Calculated properties

Compound & Theory & Volume of the conventional unit cell (18 atoms) [Å³] & Volume per atom [Å³] \\
\hline
hexagonal Al$_4$C$_4$Si & DFT (LDA) & 194.8 & 10.82 \\